r2SCAN+U gives WO(PO4) (space group Pna2_1) a tungsten electric field gradient (V_zz) of -3.17 ×10²¹ V/m², an asymmetry parameter η of the W EFG tensor of 0.36, a phosphorus electric field gradient (V_zz) of -0.83 ×10²¹ V/m² and an asymmetry parameter η of the P EFG tensor of 0.76.